compound	space group	method	result
rhombohedral In2Ga2PSb3	R3m, no. 160	r2SCAN	volume of the conventional unit cell (hexagonal axes) 1425 Å³; number of formula units Z 6
alpha-Sb2Te3	-	rev-vdW-DF2	volume of the conventional unit cell (hexagonal axes) 491.1 Å³; number of formula units Z 3
HfZr6Zn2	P-1	r2SCAN	volume of the conventional unit cell (9 atoms) 188.0 Å³
monoclinic La-Ir-Ag compound La6Ir3Ag	P2_1/m, no. 11	r2SCAN	volume of the conventional unit cell (Z = 2) 606.4 Å³; volume per atom 30.32 Å³
tetragonal Zn2InPN4	I-4, no. 82	HSEsol	volume of the conventional unit cell (16 atoms) 180.7 Å³
ScRu2CoGa4	R-3m	r2SCAN	volume of the conventional unit cell (hexagonal axes) 338.0 Å³; number of atoms in the cell 24; volume per atom 14.09 Å³
Y4HfN5	R-3m	r2SCAN	volume of the conventional unit cell (hexagonal axes, 30 atoms) 417.0 Å³
Sr2CoO2Cl2	I4/mmm	r2SCAN+U	volume of the conventional unit cell (Z = 2) 250.5 Å³
Ag5Au3Si2	P21/m	r2SCAN	volume of the conventional unit cell (80 atoms) 1437 Å³; volume per atom 17.96 Å³
orthorhombic tantalum magnesium nitride Ta3MgN	Cmcm, no. 63	MACE-MPA-0 (machine-learned potential)	volume of the conventional unit cell 313.1 Å³; number of formula units Z 4
trigonal AlGeTe3	P-31m, no. 162	HSE06+D3	volume of the conventional unit cell (Z = 2) 300.8 Å³; volume per atom 30.08 Å³
Hf2SnC MAX phase	-	PBEsol, at 300 K with vibrations, on the crystal relaxed again in that	volume of the conventional unit cell (Z = 2) 136.7 Å³
tetragonal lead gold oxide PbAu2O4	I4_1/a, no. 88	r2SCAN	volume of the conventional unit cell (Z = 4) 402.1 Å³; volume per atom 14.36 Å³
argutite (GeO2)	-	B3LYP	volume of the conventional unit cell (Z = 2) 57.16 Å³; volume per atom 9.526 Å³
monoclinic tantalum vanadium rhenium oxide Ta4V2Re4O29	C2, no. 5	r2SCAN+rVV10	volume of the conventional unit cell (Z = 2) 1039 Å³; volume per atom 13.32 Å³
TiNbO4	P-4m2	r2SCAN	volume of the conventional unit cell 61.76 Å³; number of atoms in the cell 6; volume per atom 10.29 Å³
orthorhombic TeCrO6	Amm2, no. 38	rev-vdW-DF2	volume of the conventional unit cell (16 atoms) 214.5 Å³; volume per atom 13.40 Å³
tetragonal barium strontium oxide BaSrO2	P4/mmm, no. 123	HISS	volume of the conventional unit cell 76.40 Å³; number of formula units Z 1
cubic magnesium rhodium germanide MgRh2Ge	Fm-3m, no. 225	r2SCAN	volume of the conventional unit cell (16 atoms) 221.6 Å³; volume per atom 13.85 Å³
chalcopyrite AgGaS2	I-42d, no. 122	r2SCANh	volume of the conventional unit cell (Z = 4) 344.0 Å³
rokühnite (H4FeO2Cl2)	-	PBEsol	volume of the conventional unit cell 213.9 Å³; number of formula units Z 2
monoclinic lutetium aluminum chloride LuAlCl6	C2, no. 5	optB88-vdW	volume of the conventional unit cell 401.6 Å³; number of atoms in the cell 16; volume per atom 25.10 Å³
orthorhombic indium bromide InBr	Cmcm, no. 63	PET-OMAD-S+D3(BJ) (machine-learned potential)	volume of the conventional unit cell 228.6 Å³; number of formula units Z 4
Hf3Ru2Ga2	I4/mmm	r2SCAN	volume of the conventional unit cell 242.6 Å³; number of formula units Z 2